When amorphous La47Al28Hf25 oxide is calculated with r2SCAN+rVV10 (remark: a learned potential made the glass), the vibrational entropy at 300 K is 2.60 k_B per atom and the zero-point energy is 65.2 meV/atom.